DFT results

r²SCAN with HSE06's shift run on non-crystalline SiBaAlOx (Si:Ba:Al = 53:35:12) (remark: a learned potential made the glass) finished: calculated Tauc gap = 5.99 eV, refractive index at 633 nm = 1.636
r²SCAN with HSE06's shift run on non-crystalline Ge–Te–Se (15 at.% Ge, 17 at.% Te and 68 at.% Se) (remark: a learned potential made the glass; this method failed a lab check: Tauc gap, between like materials) finished: calculated Tauc gap = 1.354 eV
r²SCAN with HSE06's shift run on amorphous Al74Sc19Zr7 oxynitride with 38% N (remark: a learned potential made the glass) finished: calculated Tauc gap = 4.21 eV, refractive index at 633 nm = 2.016
r²SCAN with HSE06's shift run on amorphous As37Se63 (remark: a learned potential made the glass; this method failed a lab check: Tauc gap, between like materials) finished: calculated Tauc gap = 1.567 eV
r²SCAN with HSE06's shift run on amorphous La72Si28 oxide (remark: a learned potential made the glass) finished: calculated Tauc gap = 5.485 eV, refractive index at 633 nm = 1.940
r²SCAN with HSE06's shift run on non-crystalline Si-Ba-B-Al-O-N (cation ratio Si:Ba:B:Al = 57:18:15:10, N/(N+O) = 0.1) (remark: a learned potential made the glass) finished: calculated Tauc gap = 5.843 eV, refractive index at 633 nm = 1.602
r²SCAN with HSE06's shift run on amorphous Al95Hf5 oxide (remark: a learned potential made the glass) finished: calculated Tauc gap = 5.806 eV, refractive index at 633 nm = 1.701
r²SCAN with HSE06's shift run on non-crystalline hafnium barium oxide (Ba/(Hf+Ba) = 0.23) (remark: a learned potential made the glass) finished: calculated Tauc gap = 5.521 eV, refractive index at 633 nm = 1.994